First-principles data

compound & symmetry & case & method & result & expt. \\
\hline
CoRh$_{2}$ & C2/m & uniaxial strain ε = -1.5% along [010] & PBEsol+DMFT & electronic heat capacity coefficient γ 26.298 mJ/(mol K²) & - \\
Bi$_{2}$AuPd$_{2}$ & Immm & - & r²SCAN & energy above hull 84 meV/atom; cohesive energy 3.39 eV/atom; states at Fermi level 0.39 per eV per atom; unenhanced Sommerfeld coefficient 4.60 mJ/(mol K²); density 13.02 g/cm³; formation energy with spin-orbit coupling -0.099 eV/atom & - \\
Al$_{13}$Mn$_{4}$Si$_{4}$ & F$\bar{4}$3m & - & r²SCAN & isochoric heat capacity (50 K) 52 J/(mol K); isochoric heat capacity (100 K) 210 J/(mol K); isochoric heat capacity (200 K) 391 J/(mol K); isochoric heat capacity (298 K) 456 J/(mol K); isochoric heat capacity (600 K) 506 J/(mol K); isochoric heat capacity (1000 K) 517 J/(mol K) & - \\
Ta5Cr4Al & P4/mmm & - & r²SCAN & energy above hull 123 meV/atom; cohesive energy 5.71 eV/atom; states at Fermi level 0.52 per eV per atom; unenhanced Sommerfeld coefficient 12.2 mJ/(mol K²); density 12.5 g/cm³; formation energy with spin-orbit coupling 0.018 eV/atom & - \\
Au$_{8}$Sc & I4/mmm & - & r²SCAN & energy above hull 50 meV/atom; cohesive energy 3.76 eV/atom; states at Fermi level 0.39 per eV per atom; unenhanced Sommerfeld coefficient 8.37 mJ/(mol K²); density 16.81 g/cm³; formation energy with spin-orbit coupling -0.279 eV/atom & - \\
Ni$_{3}$MnS$_{4}$ & P$\bar{4}$3m & - & PBEsol+DMFT & electronic heat capacity coefficient γ 9.664 mJ/(mol K²) & - \\
Ca2Co3Au & R-3m & - & PBEsol+DMFT & electronic heat capacity coefficient γ 146.16 mJ/(mol K²) & - \\
Sc$_{4}$Sb$_{3}$As & Cmmm & - & r²SCAN & energy above hull 25 meV/atom; cohesive energy 4.54 eV/atom; states at Fermi level 0.14 per eV per atom; unenhanced Sommerfeld coefficient 2.72 mJ/(mol K²); density 5.32 g/cm³; formation energy with spin-orbit coupling -1.215 eV/atom & - \\
PdMgLa$_{4}$ & F$\bar{4}$3m & - & r²SCAN & energy above hull 0.0 meV/atom; cohesive energy 3.94 eV/atom; states at Fermi level 1.01 per eV per atom; unenhanced Sommerfeld coefficient 14.34 mJ/(mol K²); density 5.93 g/cm³ & - \\
ZrNiAs & Cmcm & - & PBEsol+DMFT & electronic heat capacity coefficient γ 6.153 mJ/(mol K²) & - \\
Ti$_{3}$SiC & Cmcm & - & PBEsol+DMFT at 600 K with a fixed double counting & magnetic ions' share of the states at the poorer edge of the gap by DMFT, taken as 0 if there is no gap or a wide band sets it 0.00 %; electronic heat capacity coefficient by DMFT 9.15 mJ/(mol K²) & - \\
Ba4ZnN & I41/a & - & r²SCAN & energy above hull 65 meV/atom; cohesive energy 2.71 eV/atom; states at Fermi level 0.20 per eV per atom; unenhanced Sommerfeld coefficient 2.88 mJ/(mol K²); density 4.10 g/cm³ & - \\
AlTi3S6 & C2/c & - & r²SCAN & energy above hull 59 meV/atom; cohesive energy 5.02 eV/atom; states at Fermi level 0.06 per eV per atom; unenhanced Sommerfeld coefficient 1.4 mJ/(mol K²); density 3.36 g/cm³ & - \\
LaYS3 & Pnma & - & r²SCAN & isochoric heat capacity (50 K) 29.5 J/(mol K); isochoric heat capacity (100 K) 72.5 J/(mol K); isochoric heat capacity (200 K) 106.5 J/(mol K); isochoric heat capacity (298 K) 116.0 J/(mol K); isochoric heat capacity (600 K) 122.5 J/(mol K); isochoric heat capacity (1000 K) 124.0 J/(mol K) & - \\
Pd$_{6}$MnW & P4/mmm & - & r²SCAN & energy above hull 16 meV/atom; cohesive energy 4.69 eV/atom; states at Fermi level 0.30 per eV per atom; unenhanced Sommerfeld coefficient 5.76 mJ/(mol K²); density 12.23 g/cm³; formation energy with spin-orbit coupling -0.210 eV/atom & - \\
LaCoBN & P4/nmm & - & r²SCAN & energy above hull 21 meV/atom; cohesive energy 5.88 eV/atom; states at Fermi level 0.19 per eV per atom; unenhanced Sommerfeld coefficient 1.80 mJ/(mol K²); density 7.24 g/cm³ & - \\
LiRh2Ge & Immm & - & PBEsol+DMFT & electronic heat capacity coefficient γ 2.688 mJ/(mol K²) & - \\
diniobium carbide (Nb$_{2}$C) & P$\bar{3}$m1 & +2% biaxial strain parallel to (11$\bar{2}$0) & PBEsol+DMFT & electronic heat capacity coefficient γ 2.802 mJ/(mol K²) & unstrained Nb2C (orthorhombic): Sommerfeld coefficient = 0.84 mJ/(mol K²) (low-temperature specific heat) \\
Ti2WAl3 & Cmmm & - & PBEsol+DMFT & electronic heat capacity coefficient γ 13.404 mJ/(mol K²) & - \\
FeNi12Rh5 & Cmmm & - & r²SCAN & energy above hull 24 meV/atom; cohesive energy 4.88 eV/atom; states at Fermi level 0.88 per eV per atom; unenhanced Sommerfeld coefficient 37.3 mJ/(mol K²); density 10.05 g/cm³ & - \\
La5Au3Al17 & I4mm & - & r²SCAN & energy above hull 1 meV/atom; cohesive energy 4.23 eV/atom; states at Fermi level 0.27 per eV per atom; unenhanced Sommerfeld coefficient 16.0 mJ/(mol K²); density 5.52 g/cm³; formation energy with spin-orbit coupling -0.602 eV/atom & - \\
Mo$_{3}$NbSe$_{7}$Te & P3m1 & - & PBEsol+DMFT & electronic heat capacity coefficient γ 8.09 mJ/(mol K²) & - \\
yttrium manganite (YMnO$_{3}$) & P6$_{3}$cm & - & a learned potential, quasi-harmonic to first order, at constant pressure, without any electrons' part, on a structure that the potential relaxed and DFT didn't & heat capacity at constant pressure at 300 K by a learned potential 98.5 J/(mol K) & - \\
TiNbZn6 & P4/mmm & - & r²SCAN & energy above hull 3 meV/atom; cohesive energy 2.70 eV/atom; states at Fermi level 0.40 per eV per atom; unenhanced Sommerfeld coefficient 7.60 mJ/(mol K²); density 7.50 g/cm³ & - \\